Be₄Zn₃CdSe₈ (space group Pm) was studied in r2SCAN meta-GGA, where its volume of the conventional unit cell equals 327.5 Å³, its number of formula units Z equals 1 and its volume per atom equals 20.47 Å³. stannite-type CdCu₂SiTe₄ was studied in r2SCANh, where its cell volume (16 atoms) equals 446.4 Å³. BaGaSi (space group P-6m2) was studied in SG4, where its unit cell volume equals 77.15 Å³, its number of formula units Z equals 1 and its volume per atom equals 25.72 Å³. Within DFT (PBEsol), CoNiSi₂ (space group P2₁) is found to have a unit cell volume (Z = 2) of 86.29 Å³.